First-principles data

Compound & Symmetry & Theory & Result \\
\hline
LaOSe & No. 64 & DFT-r2SCAN & avg. Bader charge (La) 2.05 e; avg. Bader charge (O) -1.37 e; avg. Bader charge (Se) -0.68 e \\
C$_{7}$H$_{6}$FNO & No. 14 & r²SCAN+rVV10 & avg. Bader charge (C) 0.28 e; avg. Bader charge (H) 0.22 e; avg. Bader charge (O) -1.27 e; avg. Bader charge (N) -1.36 e; avg. Bader charge (F) -0.69 e \\
La$_{6}$IrPd$_{5}$ & No. 71 & DFT-r2SCAN & avg. Bader charge (La) 1.39 e; avg. Bader charge (Ir) -1.85 e; avg. Bader charge (Pd) -1.30 e \\
Sc3Rh4Ge & P4/mmm & DFT-r2SCAN & avg. Bader charge (Sc) 1.57 e; avg. Bader charge (Rh) -1.18 e; avg. Bader charge (Ge) 0.01 e \\
AuIrTe2 & R-3m & r²SCAN+rVV10 & avg. Bader charge (Au) -0.19 e; avg. Bader charge (Ir) -0.31 e; avg. Bader charge (Te) 0.25 e \\
SrNi$_{2}$Sb$_{2}$ & No. 139 & DFT-r2SCAN & avg. Bader charge (Sr) 1.40 e; avg. Bader charge (Ni) -0.27 e; avg. Bader charge (Sb) -0.43 e \\
NiTeSe$_{3}$ & No. 12 & DFT-r2SCAN & avg. Bader charge (Ni) 0.41 e; avg. Bader charge (Te) 0.52 e; avg. Bader charge (Se) -0.31 e \\
TaNiTe2 & Pmna & r²SCAN+rVV10 & avg. Bader charge (Ni) -0.31 e; avg. Bader charge (Ta) 1.21 e; avg. Bader charge (Te) -0.45 e \\
SrMoN$_{3}$ & No. 1 & DFT-r2SCAN & avg. Bader charge (Sr) 1.56 e; avg. Bader charge (Mo) 2.20 e; avg. Bader charge (N) -1.25 e \\
Ir$_{2}$SnSb & No. 26 & DFT-r2SCAN & avg. Bader charge (Ir) -0.81 e; avg. Bader charge (Sn) 0.92 e; avg. Bader charge (Sb) 0.70 e \\
AgZn$_{3}$GaS$_{5}$ & No. 1 & DFT-r2SCAN & avg. Bader charge (Ag) 0.42 e; avg. Bader charge (Zn) 0.97 e; avg. Bader charge (Ga) 1.34 e; avg. Bader charge (S) -0.94 e \\
Pr$_{2}$Sm$_{2}$O$_{4}$Se$_{3}$ & No. 38 & DFT-r2SCAN & avg. Bader charge (Pr) 2.10 e; avg. Bader charge (Sm) 2.10 e; avg. Bader charge (O) -1.40 e; avg. Bader charge (Se) -0.94 e \\
Sr$_{2}$Pt$_{4}$GaAs$_{3}$ & No. 115 & DFT-r2SCAN & avg. Bader charge (Sr) 1.43 e; avg. Bader charge (Pt) -0.81 e; avg. Bader charge (Ga) 0.54 e; avg. Bader charge (As) -0.05 e \\
Ca$_{6}$Mg$_{5}$Sn & No. 65 & DFT-r2SCAN & avg. Bader charge (Ca) 1.23 e; avg. Bader charge (Mg) -1.01 e; avg. Bader charge (Sn) -2.30 e \\
CaLa$_{2}$Co$_{2}$ & No. 65 & DFT-r2SCAN & avg. Bader charge (La) 0.99 e; avg. Bader charge (Co) -1.17 e \\
CuAlHfS$_{4}$ & No. 74 & DFT-r2SCAN & avg. Bader charge (Cu) 0.60 e; avg. Bader charge (Al) 2.35 e; avg. Bader charge (Hf) 2.25 e; avg. Bader charge (S) -1.30 e \\
Ba3AuAl4 & Pmmn & DFT-r2SCAN & avg. Bader charge (Ba) 1.17 e; avg. Bader charge (Au) -2.23 e; avg. Bader charge (Al) -0.32 e \\
CaNi$_{2}$Ge & No. 194 & DFT-r2SCAN & avg. Bader charge (Ca) 1.40 e; avg. Bader charge (Ni) -0.49 e; avg. Bader charge (Ge) -0.41 e \\
O3-NaRhO$_{2}$ & No. 166 & DFT-r2SCAN & avg. Bader charge (Na) 0.87 e; avg. Bader charge (Rh) 1.28 e; avg. Bader charge (O) -1.08 e \\
Ta2BC & Cmcm & DFT-r2SCAN & avg. Bader charge (Ta) 1.58 e; avg. Bader charge (B) -1.13 e; avg. Bader charge (C) -2.03 e \\
Sr5BiNi2O10 & I4/mmm & r²SCAN+U & avg. Bader charge (Sr) 1.58 e; avg. Bader charge (Bi) 1.74 e; avg. Bader charge (Ni) 1.45 e; avg. Bader charge (O) -1.25 e \\
NbRh$_{3}$Sn$_{2}$ & No. 74 & DFT-r2SCAN & avg. Bader charge (Nb) 1.04 e; avg. Bader charge (Rh) -0.76 e; avg. Bader charge (Sn) 0.62 e \\
Ca8ZnGa2 & C2/m & DFT-r2SCAN & avg. Bader charge (Ca) 1.17 e; avg. Bader charge (Zn) -3.20 e; avg. Bader charge (Ga) -3.07 e \\
LuTaB$_{4}$ & No. 71 & DFT-r2SCAN & avg. Bader charge (Lu) 1.54 e; avg. Bader charge (Ta) 1.49 e; avg. Bader charge (B) -0.76 e \\